Simulation summary

BaSn3Sb2 (C2/m) | r2SCAN+rVV10 | distance to the convex hull: 79 meV atom⁻¹ | cohesive energy of the solid: 3.41 eV/atom | density of states at the Fermi energy: 0.38 per eV per atom | bare linear specific-heat coefficient γb: 5.34 mJ/(mol K²) | D_calc: 6.38 g/cc | SOC-corrected formation energy: -0.375 eV/atom
Sn3AlSr2 (Cm, No. 8) | r²SCAN | distance to the convex hull: 93 meV atom⁻¹ | cohesive energy of the solid: 3.30 eV/atom | density of states at the Fermi energy: 0.43 per eV per atom | bare linear specific-heat coefficient γb: 6.12 mJ/(mol K²) | D_calc: 5.23 g/cc | SOC-corrected formation energy: -0.474 eV/atom
ErCo3Si2 (Imma) | r²SCAN | distance to the convex hull: 15 meV atom⁻¹ | density of states at the Fermi energy: 0.28 per eV per atom | bare linear specific-heat coefficient γb: 3.90 mJ/(mol K²) | D_calc: 8.46 g/cc
AmCuBaS3 (Cmcm, No. 63) | r²SCAN | distance to the convex hull: 0.0 meV atom⁻¹ | cohesive energy of the solid: 4.64 eV/atom | density of states at the Fermi energy: 0.44 per eV per atom | bare linear specific-heat coefficient γb: 6.18 mJ/(mol K²) | D_calc: 6.25 g/cc | SOC-corrected formation energy: -1.815 eV/atom
IrNi2Ba (R3m, No. 160) | r²SCAN | distance to the convex hull: 43 meV atom⁻¹ | cohesive energy of the solid: 4.73 eV/atom | density of states at the Fermi energy: 0.82 per eV per atom | bare linear specific-heat coefficient γb: 7.68 mJ/(mol K²) | D_calc: 8.81 g/cc | SOC-corrected formation energy: -0.120 eV/atom
W2MoTe2Se2S2 (P3m1) | r2SCAN+rVV10 | distance to the convex hull: 70 meV atom⁻¹ | cohesive energy of the solid: 4.92 eV/atom | density of states at the Fermi energy: 0.03 per eV per atom | bare linear specific-heat coefficient γb: 0.72 mJ/(mol K²) | D_calc: 7.93 g/cc | SOC-corrected formation energy: -0.522 eV/atom
Al6Fe5 (Immm, No. 71) | r²SCAN | distance to the convex hull: 48 meV atom⁻¹ | cohesive energy of the solid: 4.28 eV/atom | density of states at the Fermi energy: 0.40 per eV per atom | bare linear specific-heat coefficient γb: 10.3 mJ/(mol K²) | D_calc: 5.02 g/cc
Pd2CeBaAs2 (P-3m1, No. 164) | r²SCAN | distance to the convex hull: 0.0 meV atom⁻¹ | cohesive energy of the solid: 4.55 eV/atom | density of states at the Fermi energy: 0.68 per eV per atom | bare linear specific-heat coefficient γb: 9.60 mJ/(mol K²) | D_calc: 7.46 g/cc
InTi4C2Te (P-6m2, No. 187) | r²SCAN | distance to the convex hull: 89 meV atom⁻¹ | cohesive energy of the solid: 5.61 eV/atom | density of states at the Fermi energy: 0.29 per eV per atom | bare linear specific-heat coefficient γb: 5.44 mJ/(mol K²) | D_calc: 6.29 g/cc | SOC-corrected formation energy: -0.781 eV/atom
SnPt2Gd (P63/mmc, No. 194) | r²SCAN | distance to the convex hull: 0.0 meV atom⁻¹ | cohesive energy of the solid: 5.69 eV/atom | density of states at the Fermi energy: 0.45 per eV per atom | bare linear specific-heat coefficient γb: 4.24 mJ/(mol K²) | D_calc: 13.5 g/cc | SOC-corrected formation energy: -1.002 eV/atom
MnV3S8 (P63mc) | r²SCAN | distance to the convex hull: 70 meV atom⁻¹ | cohesive energy of the solid: 4.32 eV/atom | density of states at the Fermi energy: 0.12 per eV per atom | bare linear specific-heat coefficient γb: 3.4 mJ/(mol K²) | D_calc: 3.53 g/cc
Ba6Si5N2 (Pmmn, No. 59) | r²SCAN | distance to the convex hull: 83 meV atom⁻¹ | cohesive energy of the solid: 4.16 eV/atom | density of states at the Fermi energy: 0.21 per eV per atom | bare linear specific-heat coefficient γb: 6.4 mJ/(mol K²) | D_calc: 4.43 g/cc
Bi5Pd2Sr5 (C2/m, No. 12) | r2SCAN+rVV10 | distance to the convex hull: 6 meV atom⁻¹ | cohesive energy of the solid: 3.53 eV/atom | density of states at the Fermi energy: 0.25 per eV per atom | bare linear specific-heat coefficient γb: 7.1 mJ/(mol K²) | D_calc: 7.43 g/cc | SOC-corrected formation energy: -0.907 eV/atom
AlGa3Ag4Ca2 (P-4m2, No. 115) | r²SCAN | distance to the convex hull: 72 meV atom⁻¹ | cohesive energy of the solid: 3.06 eV/atom | density of states at the Fermi energy: 0.46 per eV per atom | bare linear specific-heat coefficient γb: 10.9 mJ/(mol K²) | D_calc: 6.08 g/cc
Ni5PdSe8 (F-43m) | r²SCAN | distance to the convex hull: 13 meV atom⁻¹ | cohesive energy of the solid: 3.75 eV/atom | density of states at the Fermi energy: 0.46 per eV per atom | bare linear specific-heat coefficient γb: 15.0 mJ/(mol K²) | D_calc: 6.73 g/cc
SnRuSc (Cmcm, No. 63) | r²SCAN | distance to the convex hull: 92 meV atom⁻¹ | cohesive energy of the solid: 5.09 eV/atom | density of states at the Fermi energy: 0.52 per eV per atom | bare linear specific-heat coefficient γb: 3.66 mJ/(mol K²) | D_calc: 7.65 g/cc | SOC-corrected formation energy: -0.564 eV/atom
Ba2Ag3Au4In (P-4m2) | r²SCAN | distance to the convex hull: 82 meV atom⁻¹ | cohesive energy of the solid: 3.33 eV/atom | density of states at the Fermi energy: 0.32 per eV per atom | bare linear specific-heat coefficient γb: 7.5 mJ/(mol K²) | D_calc: 9.87 g/cc | SOC-corrected formation energy: -0.443 eV/atom
PdMgSc (P-62m, No. 189) | r²SCAN | distance to the convex hull: 11 meV atom⁻¹ | cohesive energy of the solid: 3.89 eV/atom | density of states at the Fermi energy: 0.83 per eV per atom | bare linear specific-heat coefficient γb: 5.91 mJ/(mol K²) | D_calc: 5.07 g/cc
Pd4GeSe8 (R-3m, No. 166) | r²SCAN | distance to the convex hull: 88 meV atom⁻¹ | cohesive energy of the solid: 3.38 eV/atom | density of states at the Fermi energy: 0.42 per eV per atom | bare linear specific-heat coefficient γb: 12.9 mJ/(mol K²) | D_calc: 6.50 g/cc
Ga3Pd4La2Si (P-4m2, No. 115) | r²SCAN | distance to the convex hull: 23 meV atom⁻¹ | cohesive energy of the solid: 4.62 eV/atom | density of states at the Fermi energy: 0.57 per eV per atom | bare linear specific-heat coefficient γb: 13.4 mJ/(mol K²) | D_calc: 8.08 g/cc
BeOs4Ti5 (P4/mmm, No. 123) | r²SCAN | distance to the convex hull: 13 meV atom⁻¹ | cohesive energy of the solid: 6.66 eV/atom | density of states at the Fermi energy: 0.15 per eV per atom | bare linear specific-heat coefficient γb: 3.5 mJ/(mol K²) | D_calc: 11.76 g/cc | SOC-corrected formation energy: -0.682 eV/atom
PdCu2Ga2 (C2/m) | r²SCAN | distance to the convex hull: 64 meV atom⁻¹ | cohesive energy of the solid: 3.78 eV/atom | density of states at the Fermi energy: 0.25 per eV per atom | bare linear specific-heat coefficient γb: 2.95 mJ/(mol K²) | D_calc: 9.21 g/cc
IrNbSi (P21/m, No. 11) | r²SCAN | distance to the convex hull: 50 meV atom⁻¹ | cohesive energy of the solid: 6.96 eV/atom | density of states at the Fermi energy: 0.40 per eV per atom | bare linear specific-heat coefficient γb: 2.79 mJ/(mol K²) | D_calc: 11.68 g/cc | SOC-corrected formation energy: -0.875 eV/atom
Sr5Ge2P6 (Pbam, No. 55) | r2SCAN+rVV10 | distance to the convex hull: 67 meV atom⁻¹ | cohesive energy of the solid: 4.00 eV/atom | density of states at the Fermi energy: 0.02 per eV per atom | bare linear specific-heat coefficient γb: 0.7 mJ/(mol K²) | D_calc: 3.89 g/cc